Calculated properties

Q: What does r2SCAN+rVV10 shifted to the HSE06 gap give for C14H19NO5S (P21)?
A: The onset of direct absorption at 1 per μm is 5.60 eV, the calculated onset above band gap is 0.01 eV, the onset of direct absorption at 10 per μm is 5.61 eV, the direct absorption at 589 nm is 0.00 per μm and the efficiency of an ideal solar cell 0.5 μm thick by direct absorption is 0.0 %.